Computed values

crystal & space group & functional & result \\
\hline
PtMgSi & Pnma, no. 62 & r2SCAN & total magnetic moment per formula unit 0.00 μB \\
PtScSi & P$\bar{6}$2m, no. 189 & r2SCAN & total spin moment 0.00 μB per formula unit \\